First-principles data

| compound | symmetry | theory | volume of the conventional unit cell [Å³] | number of atoms in the cell |
|---|---|---|---|---|
| RhTeBr | P3m1 | r2SCAN+D3(BJ) | 75.31 | 3 |